DFT results

Compound & Symmetry & Theory & Calculated optical absorption onset relative to E_g [eV] & Direct absorption onset at α = 10 μm⁻¹ [eV] & Coefficient of direct absorption for 589 nm light [per μm] & Ideal solar cell efficiency for a 0.5 μm thick absorber with direct absorption only [%] \\
\hline
Ir1 Rb1 Te2 & R-3m & r2SCAN shifted to the HSE06 gap + SOC & 0.12 & 1.88 & 21 & 28.1 \\